Calculated properties

Task: estimate the r2SCAN+rVV10 result for I4/mmm In(101) on Pmn21 TaIrTe4(001).
Answer: work of separation per unit area 0.47 J m⁻², d_min (film–substrate) 3.13 Å and contact potential V_c -0.58 eV

Task: estimate the r2SCAN+rVV10 result for amorphous Si₅₀S₅₀ (remark: a learned potential made the glass; this method failed its lab check; its conductivities tend to be low).
Answer: vibrational thermal conductivity at 600 K in the Allen–Feldman model 0.357 W m-1 K-1

Task: estimate the r2SCAN result for Ni7GaB2 (space group I4/mmm).
Answer: B 2p orbital occupancy per atom 2.8 and occupied B 2p band center relative to the Fermi level -4.38 eV

Task: estimate the r2SCAN result for BaBi2Al4O12 (space group I4/m) (at 300 K).
Answer: phonon thermal conductivity 5.3 W m-1 K-1, phonon thermal conductivity of the isotopically pure crystal 5.4 W m-1 K-1, polycrystalline lattice thermal conductivity (100 nm grain size) 3.4 W m-1 K-1, lattice heat diffusivity 2.1 mm²/s, volumetric specific heat at constant volume 2.50 MJ/(m³ K) and heat-capacity-weighted phonon–phonon linewidth in per cent of frequency 1.2

Q: What does HSE06 give for Fe₅Ge₂Si (space group Fmmm) (remark: not the ground state)?
A: The D(E) averaged from about 0.4 eV below to about 0.4 eV above E_F is 0.235 states/eV per atom and the largest local spin magnetic moment μ_spin is 3.494 Bohr magnetons.

Task: estimate the r2SCAN result for PrFe2Ge2 (space group I4/mmm).
Answer: net magnetic moment excluding 4f moments 5.39 μB per formula unit, magnetic polarization J with 4f moments omitted 0.71 T and degree of spin polarisation at the Fermi energy in per cent (4f moments omitted) -35

Q: What does PET-OMat-S+D3(BJ) (machine-learned potential) give for MgPbZn₄Te₆ (space group P3m1)?
A: The ΔE_f is -0.38 eV per atom.

Q: What does r2SCAN with HSE06 band edges give for a substitutional titanium impurity at the tin site in rutile SnO₂?
A: The emission linewidth at 300 K for electron capture by the +1 charge state is 0.62 eV.

Task: estimate the r2SCAN result for CoCu11 (space group C2/m).
Answer: volume per atom 11.5 Å^3/atom

Q: What does r2SCAN give for the (101) face of Cu₂AlBSe₄ (space group I4̄)?
A: The surface energy is 0.38 J m⁻².

Q: What does optPBE-vdW give for the (010) face of NiCo₂Se₄ (space group C2/m) (slab thickness = 3.5 Å) (remark: doubtful: it includes the strain energy of another functional's geometry)?
A: The surface energy is 0.44 J m⁻².

Task: estimate the r2SCAN+rVV10 result for the (112̄0) face of K₆MnS₄ (space group P6₃mc) (terminated by K over KS).
Answer: onset of empty surface states below the bulk CB edge 0.28 eV and azimuthally averaged tensile surface stress 0.0 N/m

Q: What does r2SCAN give for La₂TiPd₃Sb₄ (space group P4̄m2)?
A: The mean Bader basin volume V_Bader of La is 23.9 Å3, the mean Bader basin volume V_Bader of Ti is 13.6 Å3, the mean Bader basin volume V_Bader of Pd is 21.9 Å3 and the mean Bader basin volume V_Bader of Sb is 26.7 Å3.

Task: estimate the r2SCAN+rVV10 result for O (space group P4₂/mnm).
Answer: total magnetic moment per atom 0.00 Bohr magnetons per atom

Q: What does HSE06 give for RuPtO₄ (space group Cmmm) (pressurized to 6 GPa)?
A: The theoretical band gap E_g is 0.00 eV.

Q: What does PBEsol give for LiLuS₂ (space group R3̄m)?
A: The shear modulus (VRH average) is 36.30 GPa, the Hill Young's modulus E_H is 89.20 GPa, the elastic modulus C11 is 128.8 GPa, the elastic modulus C12 is 31.85 GPa, the elastic modulus C13 is 24.72 GPa and the elastic modulus C33 is 84.32 GPa.